Simulation summary

ZrScGa4 (P6/mmm)
functional: PBEsol
conventional cell volume (Z = 1): 102.0 Å³

Ti2TlC (P63/mmc)
functional: r2SCAN
conventional cell volume (Z = 2): 122.2 Å³

Pb$_{2}$CdSnS$_{4}$ (P4/mmm, tetragonal)
functional: PET-MAD-S 1.6 (machine-learned potential)
conventional cell volume: 198.3 Å³
number of atoms in the cell: 8

InVO$_{4}$ (I4$_{1}$/a, tetragonal)
functional: HSE06
conventional cell volume (24 atoms): 263.3 Å³
volume per atom: 10.97 Å³

Fe$_{14}$GaGe (P4/mmm, tetragonal)
functional: r2SCAN
conventional cell volume (Z = 1): 194.6 Å³

AlNbO$_{4}$ (P2$_{1}$2$_{1}$2, orthorhombic)
functional: r2SCAN
conventional cell volume: 122.0 Å³
number of formula units Z: 2
volume per atom: 10.17 Å³

SbAsTa$_{2}$O$_{8}$ (P1, triclinic)
functional: PBEsol
conventional cell volume (12 atoms): 156.1 Å³

Pb$_{3}$ZrTi$_{2}$O$_{9}$ (Pmm2, orthorhombic)
functional: LDA
conventional cell volume: 193.3 Å³
number of atoms in the cell: 15

Ir$_{2}$ZnGe$_{2}$ (P-4c2, tetragonal)
functional: r2SCAN
conventional cell volume (20 atoms): 310.2 Å³

Ag$_{2}$InScSe$_{3}$S (P1, triclinic)
functional: PBEsol
conventional cell volume (Z = 1): 207.8 Å³

Mg$_{6}$SiGe$_{3}$ (Imma, orthorhombic)
functional: SevenNet-l3i5 (machine-learned potential)
conventional cell volume: 799.1 Å³
number of formula units Z: 4

Al$_{2}$NP (P-6m2, hexagonal)
functional: PBE+D3(BJ)
conventional cell volume: 63.97 Å³
number of formula units Z: 1

MgNi$_{2}$Pd$_{9}$Te$_{2}$ (P4/mmm, tetragonal)
functional: r2SCAN
conventional cell volume (14 atoms): 230.4 Å³

Be$_{2}$SnSiPAs$_{3}$ (P1, triclinic)
functional: HSE06
conventional cell volume: 158.2 Å³
number of atoms in the cell: 8

Sc3Ru2Ge (P4/mmm)
functional: r2SCAN
conventional cell volume (6 atoms): 101.8 Å³

Nb$_{2}$Se$_{5}$ (Pmmn, orthorhombic)
functional: r²SCAN+D3(BJ)
conventional cell volume (14 atoms): 446.0 Å³